DFT results

formula & symmetry & theory & unit cell volume [Å³] & number of atoms in the cell \\
\hline
α-quartz SiO2 & P3121 & BKS (force field) & 114.5 & 9 \\